Formula, Space group, Case, Method, Remark, Result, measured
tetragonal calcium tungsten oxide, -, "Hf at the Ca position (HfCa), x_Hf = 10%", r²SCAN, -, length of lattice vector a 5.203 Å; lattice constant c 11.23 Å; average distance from the dopant site to its 8 nearest neighbors 2.222 Å; ΔV_atom/V_atom -2.491 %, -
CaC2-type lutetium dicarbide, I4/mmm, -, r²SCAN+rVV10, -, length of lattice vector a 3.541 Å; lattice constant c 6.011 Å, "a = 3.563, c = 5.964 Å (CaC2 type, 297 K, neutron diffraction)"
rhombohedral chromium(III) bromide, R-3, -, revPBE+D3, D3 may have made this false, length of lattice vector a 6.269 Å; lattice constant c 17.881 Å, "a = 6.308, c = 18.35 Å (hexagonal axes)"
Cd3STe2, P3m1, "P substituting for S, 1 in 4", r²SCAN, -, length of lattice vector a 4.434 Å; lattice constant c 11.14 Å; average distance from the dopant site to its 4 nearest neighbors 2.526 Å; ΔV_atom/V_atom -0.477 %, -
zinc-blende ZnSe, F-43m, -, r²SCAN-L, -, length of lattice vector a 5.681 Å, a = 5.66 Å (cF8)
LaCo3Cu2, P6/mmm, -, r²SCAN, -, length of lattice vector a 4.980 Å; lattice constant c 4.176 Å; density ρ 8.199 g/cm3; avg. NN distance rNN 2.569 Å; average distance between Co and its 8 nearest neighbours 2.512 Å, -
tetragonal LiNbPt2, P4/mmm, -, GGA-PBEsol, -, length of lattice vector a 2.857 Å; density ρ 14.37 g/cm3; avg. NN distance rNN 2.613 Å, -
NiAs-type magnesium telluride, -, "Ru at the Mg position (RuMg), 1-in-24 replacement", r²SCAN, -, length of lattice vector a 4.201 Å; lattice constant c 6.800 Å; average distance from the dopant site to its 6 nearest neighbors 2.801 Å; ΔV_atom/V_atom -1.266 %, -
monoclinic MoTe6V2, C2/m, uniaxially strained by -2.25% along [010], r²SCAN+D3(BJ), -, length of lattice vector a 17.25 Å; b-axis lattice constant 3.470 Å; lattice constant c 8.047 Å; density ρ 7.180 g/cm3; avg. NN distance rNN 2.618 Å; minimum distance from Te to its nearest neighbors 2.545 Å, -
rhombohedral aluminium hydride, R-3c, -, r²SCAN0, -, length of lattice vector a 4.400 Å; lattice constant c 11.708 Å, "a = 4.449, c = 11.804 Å (α)"
Ti2VO5, C2/c, -, r²SCAN, -, length of lattice vector a 10.11 Å; b-axis lattice constant 5.041 Å; lattice constant c 7.099 Å, -
tetragonal BrClSr, P4/nmm, -, r²SCAN, -, length of lattice vector a 5.100 Å; lattice constant c 7.196 Å; density ρ 3.601 g/cm3; avg. NN distance rNN 3.103 Å, -
trigonal Sb4SiTe7, P-3m1, under biaxial strain of +2.4% in the (0001) plane, r²SCAN+rVV10, -, length of lattice vector a 4.353 Å; lattice constant c 23.46 Å; density ρ 6.075 g/cm3; avg. NN distance rNN 3.021 Å; minimum distance from Te to its nearest neighbors 2.964 Å; distance from tellurium to the furthest atom in its first coordination sphere 3.200 Å, -
chalcopyrite AgAlS2, I-42d, "Ru substituting for Al, 1 in 10", HSE, -, length of lattice vector a 5.697 Å; lattice constant c 10.55 Å; average distance from the dopant site to its 4 nearest neighbors 2.285 Å; ΔV_atom/V_atom 0.046 %, -
monoclinic Cu2HgSeSiTe3, Cm, -, r²SCAN, -, length of lattice vector a 8.556 Å; b-axis lattice constant 8.584 Å; lattice constant c 7.162 Å; density ρ 6.380 g/cm3; avg. NN distance rNN 2.493 Å; angle between the a and c axes of the conventional cell 126.0 deg, -
scheelite-type barium tungstate, I4_1/a, "Pb at the W position (PbW), x_Pb = 25%", GGA-PBEsol, -, length of lattice vector a 5.671 Å; lattice constant c 12.30 Å; average distance from the dopant site to its 4 nearest neighbors 2.082 Å; ΔV_atom/V_atom 0.258 %, -